VSn2O6 (vanadium tin oxide) in C2/m | HSE | net magnetisation: 1.00 μB per formula unit
CrAl2C2 in C2 | r²SCAN | magnetic moment per formula unit: 0.00 μB
HgCdAs4 (mercury cadmium arsenide) in F222 | r2SCAN+rVV10 | total spin moment: 0.00 μB per formula unit
potassium hexabromoiridate(IV) (K2IrBr6) in C2/m | DFT-LDA | total spin moment per formula unit: 0.00 μB
Hf2CuZn in Fm-3m | r²SCAN | magnetic moment: 1.0 μB per formula unit
MgNi10Pt17Ag8 intermetallic in P-3m1 | r²SCAN (remark: the magnetic order is undecided) | total spin moment per formula unit: 0.00 μB
EuB6 in Pm-3m | rev-vdW-DF2 | magnetic moment per formula unit: 6.82 μB
NpSi3 in P4/mmm | GAM | total spin moment: 0.00 μB per formula unit
Y2Sc2ZrP3 (yttrium scandium zirconium phosphide) in I4mm | r2SCAN+rVV10 (remark: the magnetic order is undecided) | magnetic moment: 0.00 μB/formula unit
Sc4RhAl3 intermetallic in Im-3m | r²SCAN | magnetic moment per formula unit: 0.00 μB
BaAgIn4 intermetallic in Cmcm | r2SCAN+rVV10 | total magnetic moment per formula unit: 0.00 μB
TiTaMn4 in F-43m | SOGGA (remark: other calculations of this phase find no net moment) | total magnetization per formula unit: 2.13 μ_B